We ran r2SCAN, from the optical spectrum on Sc3Co2Ga9 (Immm) and found that its plasma frequency ω_p of the free electrons is 2.11 eV.

We ran r2SCAN, from the optical spectrum on Ca2Ni7P4 (No. 31) and found that its plasma frequency ω_p of the free electrons is 1.97 eV.

We ran PBEsol, from the optical spectrum on PtTiZn2 (No. 225) (wavelength: 300, thickness: 10) and found that its plasma frequency ω_p of the free electrons is 2.77 eV.

We ran r2SCAN, from the optical spectrum on LuMgAu2Sn2 (P-4m2) and found that its plasma frequency ω_p of the free electrons is 4.24 eV.

We ran r2SCAN, from the optical spectrum on Lu2O7Sc3 (No. 12) and found that its plasma frequency ω_p of the free electrons is 2.47 eV.

When Ca2La2Li12Te3 (No. 166) is calculated with r2SCAN, from the optical spectrum, the plasma frequency ω_p of the free electrons is 3.46 eV.

When Re2TiW (No. 225) is calculated with r2SCAN, from the optical spectrum, the plasma frequency ω_p of the free electrons is 3.92 eV.

When Al5Ga (No. 194) is calculated with r2SCAN, from the optical spectrum, the plasma frequency ω_p of the free electrons is 10.23 eV.